r2SCAN+rVV10 gives hexagonal LiAsF6·3H2O (P63mc, #186) a one-dimensional rms displacement of Li atoms at 0 K of 0.091 angstrom, a one-dimensional rms displacement of H atoms at 0 K of 0.178 angstrom, a one-dimensional rms displacement of As atoms at 0 K of 0.046 angstrom, a one-dimensional rms displacement of O atoms at 0 K of 0.076 angstrom and a one-dimensional rms displacement of F atoms at 0 K of 0.075 angstrom.